DFT results

Within r²SCAN, La2Ni4AgSi3 [P-4m2] is found to have an Ag 4d electron count per atom (filled states) of 9.7, an occupied Ag 4d band center relative to the Fermi level of -5.41 eV, a Si 3p electron count per atom (filled states) of 3.1 and an occupied Si 3p band center relative to the Fermi level of -3.10 eV.
Within r²SCAN, Ba3CaSb2O9 [P-3m1] is found to have an O 2p electron count per atom (filled states) of 5.2 and a VBM-referenced center of mass of the occupied O 2p partial DOS of -1.75 eV.